Crystal  Space group  System  Method  Result
Na2PdTe2  Cmc2_1, orthorhombic  -  r2SCAN+rVV10  E above hull 29 meV/atom; cohesive energy 3.13 eV/atom; crystal density 5.04 g/cc; spin-orbit-corrected formation energy per atom -0.775 eV/atom
NbMoRu  P4/nmm, tetragonal  -  DFT-PBEsol  lowest zone-center optical phonon frequency (negative if imaginary) 78.05 cm⁻¹
Sc5In6  Immm  -  DFT-r2SCAN  normalized volume derivative of the magnetic moment, (V/M)(dM/dV) -0.71; modulus of hydrostatic compression 62.4 GPa
ZrSn2S5Se  P3m1, trigonal  -1.6% biaxial strain in the (0001) plane  sX-LDA  theoretical minimum direct band gap 1.491 eV; E_strain 6.477 meV/atom; mean in-plane stress (negative in compression) -2.825 GPa
Zr2Nb2Zn  R-3m, rhombohedral  -  DFT-r2SCAN  E_form 0.02 eV/atom
Sr3WO6  C2/m  -  DFT-r2SCAN  E above hull 25 meV/atom; cohesive energy 6.01 eV/atom; crystal density 6.06 g/cc; spin-orbit-corrected formation energy per atom -2.963 eV/atom
Gd2SiB  Amm2, orthorhombic  -  DFT-r2SCAN  volume 19.7 Å³ per atom
Mg4Rh2PdAu  R-3m  -  DFT-r2SCAN  mean Bader basin volume V_Bader of Mg 5.3 Å^3; mean Bader basin volume V_Bader of Rh 25.0 Å^3; mean Bader basin volume V_Bader of Pd 24.9 Å^3; mean Bader basin volume V_Bader of Au 27.1 Å^3